MoVZn$_2$RbO$_8$ in P2$_1$/c, (20$\bar{1}$) facet
functional: the study of adsorption in HSE06+D4 (starting from r2SCAN's structures)
ΔE$_{ads}$(H$_2$O) at the HSE06-D4 level: -0.87 eV
ΔE$_{ads}$(NH$_3$) at the HSE06-D4 level: -1.07 eV
H$_2$O adsorption energy minus NH$_3$ adsorption energy using HSE06 with Grimme's D4 dispersion correction: 0.21 eV